At the HSE06 with spin–orbit coupling level, Si0.3125Ge0.6875/Si0.15625Ge0.84375 on Si0.25Ge0.75(001) shows an electron barrier from the first layer into the second of 0.135 eV, a hole barrier from the first layer into the second of -0.138 eV, a calculated first layer's gap of 0.902 eV and a calculated second layer's gap of 0.899 eV.
According to HSE06 with spin–orbit coupling, the ZnCdSe (Zn fraction 0.375)/Zn<sub>0.6875</sub>Cd<sub>0.3125</sub>S<sub>0.375</sub>Se<sub>0.5</sub>Te<sub>0.125</sub> heterojunction on a (001) InP substrate has an electron barrier from the first layer into the second of 0.274 eV, a hole barrier from the first layer into the second of -0.133 eV, a calculated first layer's gap of 1.62 eV and a calculated second layer's gap of 1.76 eV.
According to HSE06 with spin–orbit coupling, In0.5625Al0.4375P/In0.125Al0.5Ga0.375As on AlAs0.6875P0.3125(001) has an electron barrier from the first layer into the second of 0.115 eV, a hole barrier from the first layer into the second of -0.481 eV, a calculated first layer's gap of 2.155 eV and a calculated second layer's gap of 1.789 eV.
At the HSE06 with spin–orbit coupling level, In0.8125Ga0.1875As/In0.25Ga0.75As on GaAs0.375Sb0.625(001) shows an electron barrier from the first layer into the second of 0.156 eV, a hole barrier from the first layer into the second of -0.085 eV, a calculated first layer's gap of 0.414 eV and a calculated second layer's gap of 0.484 eV.
At the HSE06 with spin–orbit coupling level, the GaSb/InAlSb (In fraction 0.0625) heterojunction on a (001) GaSb substrate shows an electron barrier from the first layer into the second of 0.424 eV, a hole barrier from the first layer into the second of 0.389 eV, a calculated first layer's gap of 0.589 eV and a calculated second layer's gap of 1.402 eV.
At the a dielectric-dependent hybrid with spin–orbit coupling level, the KTa<sub>0.75</sub>Sb<sub>0.25</sub>O<sub>3</sub>/YInO<sub>3</sub> heterojunction on a (001) YInO<sub>3</sub> substrate (remark: this method failed a lab check: barrier for electrons) shows an electron barrier from the first layer into the second of 1.14 eV.
According to HSE06 with spin–orbit coupling, the In<sub>0.3125</sub>Al<sub>0.375</sub>Ga<sub>0.3125</sub>As/In<sub>0.25</sub>Al<sub>0.75</sub>As<sub>0.8125</sub>P<sub>0.1875</sub> heterojunction on a (001) InP substrate has an electron barrier from the first layer into the second of 0.293 eV, a hole barrier from the first layer into the second of 0.224 eV, a calculated first layer's gap of 1.18 eV and a calculated second layer's gap of 1.70 eV.
According to HSE06 with spin–orbit coupling, the AlGaN (Al fraction 0.4375)/In<sub>0.125</sub>Al<sub>0.375</sub>Ga<sub>0.5</sub>N heterojunction on a (0001) GaN substrate has an electron barrier from the first layer into the second of -0.455 eV, a calculated first layer's gap of 4.003 eV and a calculated second layer's gap of 3.254 eV.
According to HSE06 with spin–orbit coupling, the In<sub>0.5625</sub>Al<sub>0.4375</sub>As<sub>0.875</sub>P<sub>0.125</sub>/InAsP (P fraction 0.75) heterojunction on a (110) InAs<sub>0.25</sub>P<sub>0.75</sub> substrate has an electron barrier from the first layer into the second of -0.254 eV, a hole barrier from the first layer into the second of 0.0691 eV, a calculated first layer's gap of 1.27 eV and a calculated second layer's gap of 1.08 eV.
According to HSE06 with spin–orbit coupling, the InGaAs (In fraction 0.75)/In<sub>0.6875</sub>Al<sub>0.3125</sub>As<sub>0.625</sub>Sb<sub>0.375</sub> heterojunction on a (001) GaSb substrate has an electron barrier from the first layer into the second of 0.548 eV, a hole barrier from the first layer into the second of -0.125 eV, a calculated first layer's gap of 0.194 eV and a calculated second layer's gap of 0.617 eV.
According to a dielectric-dependent hybrid with spin–orbit coupling, the KTa<sub>0.75</sub>Sb<sub>0.25</sub>O<sub>3</sub>/NaNbO<sub>3</sub> heterojunction on a (001) KTa<sub>0.75</sub>Sb<sub>0.25</sub>O<sub>3</sub> substrate (remark: this method failed a lab check: barrier for electrons) has an electron barrier from the first layer into the second of -0.559 eV.
At the a dielectric-dependent hybrid with spin–orbit coupling level, the Sr<sub>0.5</sub>Ca<sub>0.5</sub>SnO<sub>3</sub>/K<sub>0.5</sub>Ag<sub>0.5</sub>Ta<sub>0.5</sub>Nb<sub>0.5</sub>O<sub>3</sub> heterojunction on a (001) KTaO<sub>3</sub> substrate (remark: this method failed a lab check: barrier for electrons) shows an electron barrier from the first layer into the second of -0.611 eV.
At the HSE06 with spin–orbit coupling level, In0.375Ga0.625As/In0.3125Al0.6875As on In0.375Al0.625As(001) shows an electron barrier from the first layer into the second of 0.763 eV, a hole barrier from the first layer into the second of 0.345 eV, a calculated first layer's gap of 0.726 eV and a calculated second layer's gap of 1.83 eV.
According to HSE06 with spin–orbit coupling, the SiGe (Ge fraction 0.625)/Ge heterojunction on a (110) Si substrate has an electron barrier from the first layer into the second of 0.013 eV, a hole barrier from the first layer into the second of -0.416 eV, a calculated first layer's gap of 0.575 eV and a calculated second layer's gap of 0.173 eV.
According to HSE06 with spin–orbit coupling, the Hg<sub>0.125</sub>Cd<sub>0.875</sub>S<sub>0.125</sub>Te<sub>0.875</sub>/HgCdTe (Hg fraction 0.625) heterojunction on a (001) CdTe substrate has an electron barrier from the first layer into the second of -0.426 eV, a hole barrier from the first layer into the second of -0.252 eV, a calculated first layer's gap of 0.888 eV and a calculated second layer's gap of 0.210 eV.
At the HSE06 with spin–orbit coupling level, the In<sub>0.4375</sub>Al<sub>0.375</sub>Ga<sub>0.1875</sub>As/Al<sub>0.25</sub>Ga<sub>0.75</sub>As<sub>0.6875</sub>Sb<sub>0.3125</sub> heterojunction on a (001) InP substrate shows an electron barrier from the first layer into the second of 0.199 eV, a hole barrier from the first layer into the second of -0.414 eV, a calculated first layer's gap of 1.199 eV and a calculated second layer's gap of 0.985 eV.
At the a dielectric-dependent hybrid with spin–orbit coupling level, β-Al0.75Ga1.25O3/β-Al0.75In0.25GaO3 on β-Al0.75Ga1.25O3(001) shows an electron barrier from the first layer into the second of -0.282 eV, a calculated first layer's gap of 5.94 eV and a calculated second layer's gap of 5.61 eV.
At the HSE06 with spin–orbit coupling level, the Zn<sub>0.125</sub>Cd<sub>0.25</sub>Mg<sub>0.625</sub>S<sub>0.125</sub>Se<sub>0.875</sub>/CdS<sub>0.75</sub>Se<sub>0.1875</sub>Te<sub>0.0625</sub> heterojunction on a (001) InP substrate shows an electron barrier from the first layer into the second of -0.792 eV, a hole barrier from the first layer into the second of -0.346 eV, a calculated first layer's gap of 2.768 eV and a calculated second layer's gap of 1.631 eV.
At the a dielectric-dependent hybrid with spin–orbit coupling level, the KNbO<sub>3</sub>/BaTiO<sub>3</sub> heterojunction on a (001) PbHfO<sub>3</sub> substrate (remark: this method failed a lab check: barrier for electrons) shows an electron barrier from the first layer into the second of 0.299 eV.
According to HSE06 with spin–orbit coupling, In0.5Al0.125Ga0.375As/Al0.0625Ga0.9375As0.75Sb0.25 on In0.375Al0.625As(001) has an electron barrier from the first layer into the second of 0.231 eV, a hole barrier from the first layer into the second of -0.274 eV, a calculated first layer's gap of 0.874 eV and a calculated second layer's gap of 0.830 eV.
According to HSE06 with spin–orbit coupling, the AlGaAs (Al fraction 0.4375)/AlAsSb (Sb fraction 0.125) heterojunction on a (001) GaAs substrate has an electron barrier from the first layer into the second of -0.326 eV, a hole barrier from the first layer into the second of 0.034 eV, a calculated first layer's gap of 1.916 eV and a calculated second layer's gap of 1.624 eV.
At the HSE06 with spin–orbit coupling level, the GaN/AlN heterojunction on a (0001) GaN substrate shows an electron barrier from the first layer into the second of 1.36 eV, a calculated first layer's gap of 3.22 eV and a calculated second layer's gap of 5.08 eV. In the lab, the interface of AlN with GaN shows a conduction band offset of 2 eV (AlN's edge is the higher).
According to HSE06 with spin–orbit coupling, Si0.46875Ge0.53125/Si0.96875Ge0.03125 on Si(001) has an electron barrier from the first layer into the second of -0.179 eV, a hole barrier from the first layer into the second of 0.518 eV, a calculated first layer's gap of 0.758 eV and a calculated second layer's gap of 1.097 eV.
According to HSE06 with spin–orbit coupling, In0.3125Al0.6875P/Al0.875Ga0.125As on GaAs0.875P0.125(110) has an electron barrier from the first layer into the second of 0.108 eV, a hole barrier from the first layer into the second of -0.395 eV, a calculated first layer's gap of 2.191 eV and a calculated second layer's gap of 1.905 eV.